First-principles data

## YNbN₂ in #166
HSE results
volume of the unit cell (hexagonal axes): 144.7 Å³
number of formula units Z: 3